| Crystal | Symmetry | Case | Theory | Seebeck coefficient α (no doping, 600 K, 1/τ ∝ DOS) [μV/K] |
|---|---|---|---|---|
| orthorhombic WSi2 | C222 | temperature: 600, bands: hse06 | Boltzmann transport with scattering in proportion to the density of states (r2SCAN's bands fitted to HSE06's, with spin-orbit coupling) | -33 |